Simulation summary

DFT-HSE06 run on MgZr2Pt9 (P4/mmm) finished: cell volume V = 189.0 Å³, number of atoms in the cell = 12, volume per atom = 15.75 Å³
r²SCAN+rVV10 run on S5Se5Sn4Ta (Cm) finished: cell volume V = 732.7 Å³, number of formula units Z = 2
DFT-r2SCAN run on ordered Cd0.2Hg0.8S0.4Se0.6 (Imm2) finished: cell volume V = 559.3 Å³, number of atoms in the cell = 20
DFT-r2SCAN run on Be2CaRh2 (I4/mmm) finished: cell volume V (10 atoms) = 148.5 Å³
DFT-PBEsol run on Ti2Ru (I4/mmm) finished: cell volume V = 88.72 Å³, number of atoms in the cell = 6
DFT-HSE06 run on ordered Ba0.5Ca0.5Rh3Ge2 (P6/mmm) finished: cell volume V = 210.8 Å³, number of atoms in the cell = 12, volume per atom = 17.57 Å³
DFT-r2SCAN run on N5Sc6 (C2/m) finished: cell volume V (Z = 2) = 276.1 Å³, volume per atom = 12.55 Å³
DFT-r2SCAN run on SeSn3Zr5 (P6_3/mcm) finished: cell volume V (18 atoms) = 389.7 Å³
r²SCAN+rVV10 run on PtI2 (C2/m) finished: cell volume V = 201.6 Å³, number of formula units Z = 2
DFT (LDA) run on F4InNa (R-3m) finished: cell volume V (hexagonal axes) = 215.6 Å³, number of atoms in the cell = 18
DFT-PBEsol run on Se2SnTe2W (P-1) finished: cell volume V (Z = 2) = 335.8 Å³
DFT-PBEsol run on TaNb2N3 (P-62m) finished: cell volume V = 127.0 Å³, number of formula units Z = 2
DFT-PBE run on GeSb2Sn (R3m) finished: cell volume V (hexagonal axes) = 403.0 Å³, number of formula units Z = 3, volume per atom = 33.58 Å³
DFT-PBEsol run on RuGe (P6/mmm) finished: cell volume V (Z = 3) = 98.16 Å³, volume per atom = 16.36 Å³
DFT-r2SCAN run on Fe4Pd15Sb (P4/mmm) finished: cell volume V (Z = 1) = 295.2 Å³
optB86b-vdW run on alpha-Bi2Mg3 finished: cell volume V = 140.0 Å³, number of atoms in the cell = 5, volume per atom = 28.00 Å³
PET-OMAD-S (machine-learned potential) run on Cd2Hg3S3Se2 (Imm2) finished: cell volume V = 528.2 Å³, number of formula units Z = 2, volume per atom = 26.41 Å³
DFT-r2SCAN run on A-type Y2O3 (P-3m1) finished: cell volume V (Z = 1) = 67.71 Å³
DFT-PBEsol run on fluorite-type In2Pt finished: cell volume V = 261.1 Å³, number of formula units Z = 4
DFT-PBEsol run on Mn2Rh3Sb (P-3m1) finished: cell volume V = 87.46 Å³, number of formula units Z = 1
DFT-r2SCAN run on AlC2Nb3 (P6_3/mmc) finished: cell volume V (12 atoms) = 161.3 Å³
BEEF-vdW run on InN4Sc2Y (P4mm) finished: cell volume V = 103.1 Å³, number of atoms in the cell = 8
DFT-r2SCAN run on Cl5KTe (Cc) finished: cell volume V = 877.2 Å³, number of formula units Z = 4
DFT-PBEsol run on Ge4SeSnTe4 (R3m) finished: cell volume V (hexagonal axes) = 788.6 Å³, number of formula units Z = 3, volume per atom = 26.29 Å³
DFT-r2SCAN run on LaSnY (I4/mmm) finished: cell volume V = 390.1 Å³, number of formula units Z = 4
r²SCAN+rVV10 run on As3LaSrTl2 (P2_1/m) finished: cell volume V (Z = 2) = 415.1 Å³
MACE-MPA-0 (machine-learned potential) run on Cd3Hg3Se2Sn2Te6 (P1) finished: cell volume V = 551.6 Å³, number of formula units Z = 1
DFT-PBEsol run on AlAsGaSb (Pmm2) finished: cell volume V = 103.3 Å³, number of formula units Z = 1
rVV10 run on B2InP3 (P6_3/m) finished: cell volume V = 236.2 Å³, number of formula units Z = 2
DFT-PBE run on ordered In0.5Ga0.25Al0.25Sb (Cm) finished: cell volume V (16 atoms) = 532.0 Å³
DFT-HSE06 run on CoMo (Pmma) finished: cell volume V (4 atoms) = 49.61 Å³
EAM (force field) run on CuPt2 (C2/c) finished: cell volume V (Z = 4) = 162.7 Å³, volume per atom = 13.56 Å³